LDA run on BaIr2Ga5 (Immm) (remark: doubtful: it includes the strain energy of another functional's geometry) finished: formation energy from the elements = -0.49 eV/atom
r2SCAN run on Ba₃PdCu (P2₁/m) finished: Re(ε) at 633 nm = -3.6, imaginary part of the dielectric constant at a wavelength of 633 nm = 11
r2SCAN run on Fe3PtAl4 (P4/mmm) finished: μ0M = 0.30 T, spin polarization ratio at the Fermi level = -44 %
r2SCAN run on ThCr2Si2-type LaPd₂As₂ finished: second-order elastic constant C11 = 171 GPa, second-order elastic constant C12 = 64.2 GPa, second-order elastic constant C13 = 96.4 GPa, second-order elastic constant C33 = 157 GPa, second-order elastic constant C44 = 52.0 GPa, second-order elastic constant C66 = 28.9 GPa
r²SCAN+rVV10 run on Ba₆P₂I₃Br (C2/m) finished: density of states at the Fermi level = 0.41 per eV per atom
HSE06 with spin–orbit coupling run on Hf₂SeS₃ (P3̄m1), conduction electrons finished: S (300 K, doping 1e+18 cm⁻³) = -431 μV/K, S (300 K, doping 1e+19 cm⁻³) = -240 μV/K, S (300 K, doping 1e+20 cm⁻³) = -99 μV/K, S (300 K, doping 1e+21 cm⁻³) = -73 μV/K
PET-MAD-S 1.6 (machine-learned potential) run on CdAs₂ (I4₁22), under biaxial strain of -3% in the (001) plane finished: E(ε) − E(0) = 8.896 meV/atom, avg. in-plane stress (+ = tension) = -1.858 GPa
r²SCAN+U run on BaFe₄InO₇ (P2₁), (001)-oriented surface, top layer Fe, then O finished: surface energy per unit area = 1.02 J m-2
r2SCAN run on La₅Sn₃O (P6₃/mcm) (remark: metallic, and in good metals electrons carry most of the heat) finished: ratio of bulk modulus to shear modulus = 1.77, compressional wave velocity = 4.00 km/s, vt = 2.27 km/s, mean sound speed = 2.53 km/s, θ_Debye = 244 K, minimum lattice thermal conductivity = 0.50 W/m-K
r2SCAN run on K₂PuO₂F₄ (C2/m) finished: conduction-band effective mass = 44.00 m_e
HSE06 run on Sr₄OCl₆ (P6₃mc), (112̄0)-oriented surface, top layer Cl (out of SrCl₂), then SrCl (out of SrCl₂) and Sr₂OCl₂, from the bulk band edges finished: VBM depth below vacuum = 7.41 eV
r²SCAN+rVV10 run on HgZn₂Se₃ (Cc) finished: lattice vibrational free energy at 50 K = 24 meV/atom, lattice vibrational free energy at 100 K = 18 meV/atom, lattice vibrational free energy at 200 K = -8 meV/atom, lattice vibrational free energy at 298 K = -45 meV/atom, lattice vibrational free energy at 600 K = -202 meV/atom, lattice vibrational free energy at 1000 K = -469 meV/atom